r²SCAN+SOC predicts that Zr₆C (space group P3̄1m, trigonal) has a density of states N(E) averaged over approximately E_F ± 0.4 eV of 0.898 states/eV per atom.
r²SCAN gives WSb₂O₆ (space group P2₁, monoclinic) a C46 of 0.9 GPa.
r²SCAN predicts that SrIr2Al2 (space group I4/mmm) has a N(E_F) of 0.43 per eV per atom.
r²SCAN predicts that ZnAgCu (space group Imm2, orthorhombic) has an energy width ΔE of the hyperbolic window of 0.00 eV and an avg. Im ε_inter for λ from 800 to 2500 nm of 18.
r²SCAN gives CoZrHf (space group Fddd, orthorhombic) a magnetization M of 0.00 μB per atom.
r²SCAN gives HfPdPtAu (space group I-4m2) a ħω_ph at 50% of cumulative ρ(77 K) of 13 meV.
r²SCAN gives Cs2Mo7O22 (space group C2/c) an average partial charge on cesium by Bader partitioning of 0.93 e, an average partial charge on molybdenum by Bader partitioning of 2.79 e and an average partial charge on oxygen by Bader partitioning of -0.97 e.
r²SCAN gives Au₄Pd₂Y (space group I4/mmm, tetragonal) a real part of the dielectric constant at a wavelength of 633 nm of -6.2 and an absorptive part ε_2 of the complex permittivity for 633 nm light of 14.
r²SCAN+rVV10 predicts that (NH₄)₂Cd₃(SO₄)₃(OH)₂·2H₂O (space group Cmc2₁, orthorhombic) has a 2p orbital population per N atom (occupied states) of 4.2, an occupied N 2p band centre relative to the VBM of -7.32 eV, a 1s orbital population per H atom (occupied states) of 0.4, an occupied H 1s band centre relative to the VBM of -7.27 eV, a 4d orbital population per Cd atom (occupied states) of 10 and an occupied Cd 4d band centre relative to the VBM of -5.78 eV.
r²SCAN gives YHfCoAs2 (space group P63mc) a mean Bader atomic volume of yttrium of 15.5 Å³, a mean Bader atomic volume of hafnium of 13.7 Å³, a mean Bader atomic volume of cobalt of 13.9 Å³ and a mean Bader atomic volume of arsenic of 25.2 Å³.
r²SCAN+rVV10 gives TbCeRb₂Se₄ (space group P2/m, monoclinic) a Ce local moment (Tb 4f moments not included) of 1.01 μ_B.
r²SCAN predicts that Pt₇Rh₄Ni (space group P3̄m1, trigonal) has a mean Bader atomic volume of nickel of 10.6 Å³, a mean Bader atomic volume of rhodium of 13.8 Å³ and a mean Bader atomic volume of platinum of 15.5 Å³.
rev-vdW-DF2 predicts that Sn₃ZrSe₈ (space group R3̄m, rhombohedral) has a density of states N(E) averaged over approximately E_F ± 0.4 eV of 0.369 states/eV per atom.
r²SCAN predicts that GaRu₄Hf₃ (space group Pmmm, orthorhombic) has a (ρλ)_max (worst transport axis) of 23.7 ×10⁻¹⁶ Ω m².
rVV10 predicts that a freestanding sheet of ZrIn₂I₆ (space group R3̄, rhombohedral) (layer count 1) has a cleaving energy of 0.27 J m-2.
HSE06+D3(BJ) predicts that C₂H₈ClNOPb (space group P1̄, triclinic) has a lowest optical-branch frequency at the BZ center (negative for an imaginary mode) of 24.66 cm^-1.
vdW-DF3-opt1 gives NbHfAsP (space group P6₃mc, hexagonal) (constrained to the HfZrAsP lattice) a density of states N(E) averaged over approximately E_F ± 0.2 eV of 0.494 states/eV per atom.
HSE06 with spin–orbit coupling predicts that hole carriers in Ga₃Fe (space group P4₂/mnm, tetragonal) has a thermopower at 600 K for a doping level of 1e+18 cm⁻³ of 684 μV/K, a thermopower at 600 K for a doping level of 1e+19 cm⁻³ of 487 μV/K, a thermopower at 600 K for a doping level of 1e+20 cm⁻³ of 292 μV/K and a thermopower at 600 K for a doping level of 1e+21 cm⁻³ of 119 μV/K.
r²SCAN+rVV10 predicts that PtS(110) with a SnO₂(100) overlayer has a work of separation of 1.22 J m-2, a shortest distance across the interface of 2.11 angstrom and an interface dipole of 0.72 eV.
SevenNet-l3i5 (machine-learned potential) gives ScTiZr6Cu4 (space group I4mm) a lowest optical-branch frequency at the BZ center (negative for an imaginary mode) of 55.01 cm^-1.
r²SCAN+rVV10 gives GaGeSe (space group R3̄m, rhombohedral) a density of 5.09 g/cc, a formation energy with respect to competing phases of 8 meV/atom and a cohesive energy (E_coh) of 3.71 eV/atom.
r²SCAN gives Ir₆RuFe₅ (space group Immm, orthorhombic) a principal component of the electric field gradient at the ruthenium site of 2.02 ×10²¹ V/m², an absolute value of the nuclear quadrupole coupling constant of ruthenium of 22.5 MHz and a maximum ruthenium nuclear quadrupole resonance (NQR) frequency of 6.10 MHz.
r²SCAN predicts that ScLaGe₃ (space group P6₃/mmc, hexagonal) has a formation energy of -0.79 eV/atom.
r²SCAN+rVV10 predicts that Cs2CuAs (space group Cmcm) has a mean Bader atomic volume of cesium of 36.9 Å³, a mean Bader atomic volume of copper of 23.1 Å³ and a mean Bader atomic volume of arsenic of 37.6 Å³.
r²SCAN predicts that SnNi₂Pr₂ (space group Immm, orthorhombic) has an absorption cross section per unit volume of a small sphere in water from 400 to 700 nm of 16 μm²/μm³ and an absorption cross section per unit volume of a small sphere in water from 700 to 1350 nm of 4.9 μm²/μm³.
r²SCAN+rVV10 gives SnGaSr₂N (space group P2₁/m, monoclinic) a formation energy of -0.82 eV/atom.
r²SCAN predicts that a crystalline TiZrC₂ electrode on HfO₂, interfacial oxygen 4.5 nm⁻² (remark: a learned potential made the glass) has a vacuum WF of the gate electrode with the dielectric removed of 4.779 eV.
HSE06, on the structure from r²SCAN+rVV10 gives SnCaTe₂ (space group P4/mmm, tetragonal) an optical dielectric constant ε_∞ calculated with HSE06 of 20.05.
PBEsol+DMFT predicts that Ag₅V (space group P2/m, monoclinic) (under 6 GPa pressure) has a largest persistent d-electron local moment in the paramagnet of 3.459 μ_B and a largest unscreened (instantaneous) d-shell local moment of 3.604 μ_B.
HSE06 with spin-orbit coupling gives IrS₂ (space group Pnma, orthorhombic) (geometry optimized with r2SCAN) a calculated E_gap of 1.11 eV. In experiments on it, the optical gap is 0.9 eV (300 K, direct).
PBEsol gives SnIn₂CdN₄ (space group I4̄2m, tetragonal) (remark: without LO-TO splitting) a highest Γ-point phonon frequency of 617 cm^-1.
r²SCAN predicts that ZrTi2Te (space group Cmcm) has a N(E_F) with SOC of 0.70 per eV per atom.